Simulation summary

Task: estimate the r2SCAN meta-GGA result for CuLaGe [P-6m2].
Answer: nearest neighbours (Cu–Ge) 2.45 Å and nearest neighbours (La–Cu) 3.24 Å

Task: estimate the r²SCAN+rVV10 result for C16H17ClN2O3 [P-1].
Answer: mean Bader charge (C) 0.26 e, mean Bader charge (H) 0.14 e, mean Bader charge (O) -1.26 e, mean Bader charge (N) -1.30 e and mean Bader charge (Cl) -0.25 e

Task: estimate the r²SCAN+rVV10 result for RhCuTlBr6 [C2].
Answer: hole mass (at 14° from c) 3.3 m_e, hole mass (at 14° from the normal to the bc plane) 8.1 m_e and hole mass (along b) 8.3 m_e

Task: estimate the HSE06+BSE result for V2CaO6 [C2/m].
Answer: binding energy of the lowest direct exciton 1.802 eV, energy of the lowest bright exciton 2.708 eV and refractive index at 589 nm with excitons 2.131

Q: What does r2SCAN meta-GGA give for Ir2Nb2Sr [I4/mmm]?
A: The states at Fermi level with spin-orbit coupling is 0.54 per eV per atom.

Q: What does r2SCAN meta-GGA give for PdRh2Ti [P4/mmm]?
A: The states at the Fermi level per eV per atom of its element (Ti 3d) is 0.43, the states at the Fermi level per eV per atom of its element (Rh 4d) is 0.85 and the states at the Fermi level per eV per atom of its element (Pd 4d) is 0.45.

Task: estimate the r2SCAN meta-GGA result for Pt2PdLa2Ca2 [C2/m].
Answer: states at Fermi level with spin-orbit coupling 0.48 per eV per atom

Task: estimate the r2SCAN meta-GGA result for BiFe2Nb2Sb [Pm].
Answer: mean Bader basin volume (Nb) 15.7 Å³, mean Bader basin volume (Fe) 14.3 Å³, mean Bader basin volume (Bi) 24.3 Å³ and mean Bader basin volume (Sb) 22.9 Å³